Simulation summary

* NaMn3O6 in P1, No. 1: DFT (PBE) magnetic moment per formula unit 5.0 μB
* Dy6Ni17Si6 in Fm-3m, No. 225: r2SCAN meta-GGA (remark: 4f moments left out) total spin moment 2.06 μB per formula unit
* Na3HgF7 in Cm, No. 8: r2SCAN meta-GGA (remark: the magnetic order is undecided) total spin moment per formula unit 2.00 μB
* MnRu4AlB2 in P-6m2, No. 187: r2SCAN meta-GGA total magnetic moment 0.00 μB/formula unit
* Sn2Si2O7 in P-1, No. 2: r²SCAN+rVV10 magnetic moment per formula unit 0.00 μB
* MgSc2Mn in P4/mmm: DFT-LDA magnetic moment 0.70 μB per formula unit
* CeRu2Si2 in I4/mmm: PBE+SOC total spin moment per formula unit 0.27 μB
* FePtNi2 in Pmm2, No. 25: vdW-DF (remark: another spin order may be lower) net magnetic moment 4.8 μB/formula unit
* manganese telluride in F-43m, No. 216: DFT (PBEsol) (remark: other calculations of this phase find no net moment) net moment 4.86 μB/formula unit
* LaGd2Al3Te6 in P1, No. 1: HSE06 hybrid DFT (remark: another spin order may be lower) magnetic moment per formula unit 14.00 μB
* CrRhTe2 in P-3m1: r2SCAN meta-GGA total magnetic moment 0.00 μB per formula unit
* Ni7Zn3 in C2/m, No. 12: HSE06 hybrid DFT magnetic moment 3.46 μB per formula unit
* RbMn2PuI8 in P-3, No. 147: r²SCAN+U magnetic moment per formula unit 15.0 μB
* Pd4Ni5 in I4/mmm, No. 139: vdW-DF-cx magnetic moment 4.68 μB per formula unit
* Fe2Pd4CuPt in Cmmm, No. 65: optB86b-vdW (remark: another spin order may be lower) total magnetic moment 7.59 μB/formula unit
* InAl16Sb15O48 in R3: optB86b-vdW magnetic moment 0.00 μB/formula unit
* Ti5Fe4Rh in P4/mmm, No. 123: LDA+SOC magnetic moment per formula unit 0.41 μB
* RhTh3Te2 in P4/mmm, No. 123: r²SCAN+rVV10 (remark: the magnetic order is undecided) magnetic moment 1.16 μB per formula unit
* cadmium iodide in P42/nmc, No. 137: r²SCAN+rVV10 magnetic moment per formula unit 0.00 μB
* B2 CoFe: WC magnetic moment 4.51 μB per formula unit
* RhCo in Pm-3m: DFT (PBEsol) total spin moment 3.05 μB per formula unit
* Ag16BiCu8P7S32 in I-4, No. 82: r²SCANh total magnetic moment per formula unit 0.00 μB
* Np(P2S6)2 in I41/a, No. 88: r2SCAN meta-GGA magnetic moment 3.00 μB per formula unit
* Gd(SH)S in P21/m: r²SCAN+rVV10 magnetic moment 0.00 μB per formula unit
* Ba3Gd2Lu2O9 in R3, No. 146: r2SCAN meta-GGA total spin moment 0.00 μB/formula unit
* Tl2Mn4O9 in C2/m: r2SCAN meta-GGA (remark: another spin order may be lower) total spin moment per formula unit 12.0 μB
* Cu2Co in P-3m1, No. 164: HSE12 total spin moment 2.03 μB per formula unit
* TbAgTe2 in P-421m: r²SCANh (remark: 4f moments left out) total magnetic moment 0.00 μB/formula unit
* TiNb3N6 in P21/m, No. 11: r2SCAN meta-GGA total magnetization 0.00 μB per formula unit
* GdPt5B2 in C2/m: r2SCAN meta-GGA (remark: the magnetic order is undecided) net moment per formula unit 0.00 μB
* Sc3SiTe2 in C2/m, No. 12: r2SCAN meta-GGA magnetic moment 0.00 μB per formula unit
* TiAl in Pmma: r2SCAN meta-GGA total spin moment 0.00 μB per formula unit